DFT results

Task: estimate the r2SCAN result for tetragonal AmK$_{2}$O$_{12}$P$_{4}$ in I$\bar{4}$, tetragonal.
Answer: magnitude of the spin contribution to the americium magnetic moment in the presence of SOC 6.14 μ_B and total m$_{s}$ (with SOC) 6.87 μB per formula unit

Task: estimate the r2SCAN+U result for trigonal BiF$_{6}$LiMn in P$\bar{3}$1c, trigonal.
Answer: magnitude of the spin contribution to the manganese magnetic moment in the presence of SOC 4.25 μ_B

Q: What does r2SCAN give for CaFeSn3 in I4mm?
A: The magnitude of the spin contribution to the iron magnetic moment in the presence of SOC is 2.22 μ_B and the total m$_{s}$ (with SOC) is 1.80 μB per formula unit.

Task: estimate the r2SCAN result for monoclinic O$_{6}$ReSr$_{2}$Zn in P2$_{1}$/c, monoclinic.
Answer: magnitude of the spin contribution to the rhenium magnetic moment in the presence of SOC 0.40 μ_B and total m$_{s}$ (with SOC) 0.95 μB per formula unit

Task: estimate the r2SCAN+U result for orthorhombic F$_{6}$FrMgV in Imma, orthorhombic.
Answer: magnitude of the spin contribution to the vanadium magnetic moment in the presence of SOC 1.52 μ_B

Q: What does r2SCAN+rVV10 give for monoclinic Mo$_{2}$Te$_{6}$V in C2/m, monoclinic?
A: The magnitude of the spin contribution to the vanadium magnetic moment in the presence of SOC is 1.89 μ_B.

Q: What does r2SCAN give for La2MnIr3Sb4 in P-4m2?
A: The magnitude of the spin contribution to the manganese magnetic moment in the presence of SOC is 3.93 μ_B and the total m$_{s}$ (with SOC) is 3.97 μB per formula unit.

Task: estimate the r2SCAN+U result for triclinic NaMnCm$_{3}$Ti$_{3}$O$_{12}$ in P1, triclinic.
Answer: magnitude of the spin contribution to the manganese magnetic moment in the presence of SOC 4.08 μ_B and Cm spin moment magnitude (with SOC) 6.19 μ_B

Q: What does r2SCAN give for LiSrEuTeO6 in Pc?
A: The magnitude of the spin contribution to the europium magnetic moment in the presence of SOC is 5.97 μ_B and the total m$_{s}$ (with SOC) is 5.97 μB per formula unit.

Q: What does r2SCAN give for Nb4VSn2 in R-3m?
A: The magnitude of the spin contribution to the vanadium magnetic moment in the presence of SOC is 1.60 μ_B and the total m$_{s}$ (with SOC) is 1.27 μB per formula unit.

Task: estimate the r2SCAN result for monoclinic F$_{5}$KRe in C2/c, monoclinic.
Answer: magnitude of the spin contribution to the rhenium magnetic moment in the presence of SOC 1.38 μ_B

Task: estimate the r2SCAN+U result for GdFeO3-type BiMnO$_{3}$.
Answer: magnitude of the spin contribution to the manganese magnetic moment in the presence of SOC 3.40 μ_B